neodymium manganese germanide (NdMnGe) (space group P4/nmm); r²SCAN; cell volume V: 130.0 Å³; number of formula units Z: 2
potassium thallium iodide (KTlI2) (space group R3m); SG4; unit cell volume (hexagonal axes, Z = 3): 516.8 Å³; volume per atom: 43.06 Å³
yttrium manganese germanide (YMn2Ge2) (space group Fmmm); SevenNet-0 (machine-learned potential); unit-cell volume: 337.9 Å³; number of formula units Z: 4
cobalt monoboride (space group Pnma); GGA-PBE; cell volume: 61.92 Å³; number of atoms in the cell: 8
magnesium cadmium selenide (MgCdSe2) (space group Cm); GGA-PBEsol; unit cell volume: 433.6 Å³; number of formula units Z: 4
rubidium silver protactinium telluride (RbAgPaTe3) (space group Cmcm); r²SCAN+rVV10; unit cell volume: 823.0 Å³; number of formula units Z: 4; volume per atom: 34.29 Å³
V2WO8 (space group P21/c); r²SCAN+U; unit cell volume (44 atoms): 628.8 Å³
Ba3CaTe2Se2 (space group Pm); r²SCAN; cell volume: 300.0 Å³; number of formula units Z: 1
SnMo3S6Te2 (space group P3m1); r²SCAN+D3(BJ); conventional cell volume: 247.7 Å³; number of atoms in the cell: 12; volume per atom: 20.64 Å³
palladium nickel silicide (PdNiSi2) (space group Pmn2_1); DFT-LDA; unit cell volume: 104.0 Å³; number of formula units Z: 2
Nb-W-Mo compound NbWMo2 (space group F-43m); MACE-MPA-0 (machine-learned potential); volume of the unit cell (Z = 4): 261.9 Å³; volume per atom: 16.37 Å³
YVO4 (space group I41/amd); r²SCAN+rVV10; cell volume V: 316.6 Å³; number of atoms in the cell: 24
ErReO5 (space group C2221); PBE0; unit cell volume: 435.7 Å³; number of atoms in the cell: 28; volume per atom: 15.56 Å³
FePo2 (space group P-3m1); r²SCAN+rVV10; cell volume V (Z = 1): 82.29 Å³; volume per atom: 27.43 Å³
InGa2N3 (space group P3m1); GFN1-xTB (tight binding); volume of the conventional unit cell: 170.5 Å³; number of formula units Z: 2; volume per atom: 14.21 Å³
PbSnCS (space group R3m); rev-vdW-DF2; cell volume (hexagonal axes, Z = 3): 291.6 Å³; volume per atom: 24.30 Å³
MnSiO3 (space group R-3); HSE; cell volume (hexagonal axes, 30 atoms): 283.5 Å³; volume per atom: 9.451 Å³
Al2Ga4PAs5 (space group Pmm2); GFN1-xTB (tight binding); unit cell volume: 275.3 Å³; number of formula units Z: 1
MgHgSe2 (space group Pmn21); r²SCAN; volume of the conventional unit cell: 222.6 Å³; number of formula units Z: 2
Fe-Rh-Al compound FeRh2Al3 (space group P4/mmm); r²SCAN; unit cell volume: 77.70 Å³; number of formula units Z: 1
alpha-quartz silica; rigid-ion Morse (force field); volume of the unit cell (9 atoms): 114.1 Å³
molybdenum ruthenium iridium oxide (MoRuIrO6) (space group P3m1); r²SCAN; unit cell volume (Z = 1): 87.15 Å³
indium aluminum tungsten oxide (InAlWO6) (space group P-31c); GGA-PBEsol; unit cell volume: 198.2 Å³; number of atoms in the cell: 18
GeSi3O8 (space group P3); rigid-ion Morse (force field); conventional cell volume: 211.3 Å³; number of atoms in the cell: 12
Co4AgPd (space group P4/mmm); GGA-PBEsol; volume of the conventional unit cell: 73.33 Å³; number of formula units Z: 1; volume per atom: 12.22 Å³
CaYO(BO3) (space group Pnma); r²SCAN; conventional cell volume: 358.7 Å³; number of atoms in the cell: 28
Hf-Sc-Pd-Au compound Hf3ScPd2Au6 (space group I4mm); GGA-PBEsol; cell volume V (24 atoms): 421.0 Å³; volume per atom: 17.54 Å³
SrPbNbTiO6 (space group I-4); DFT-LDA; unit cell volume: 243.6 Å³; number of atoms in the cell: 20
indium gallium nitride (InGaN2) (space group R-3m); DFT-LDA; unit cell volume (hexagonal axes): 128.5 Å³; number of formula units Z: 3
Mn2PdPtTe8 (space group C2/m); PET-OMat-S (machine-learned potential); volume of the unit cell (24 atoms): 619.5 Å³; volume per atom: 25.81 Å³
TaNb3Ni4 (space group I4mm); SevenNet-l3i5 (machine-learned potential); cell volume V (16 atoms): 232.5 Å³; volume per atom: 14.53 Å³
tin molybdenum fluoride (SnMoF6) (space group C2/m); r²SCAN+U; unit cell volume: 299.0 Å³; number of formula units Z: 2; volume per atom: 18.69 Å³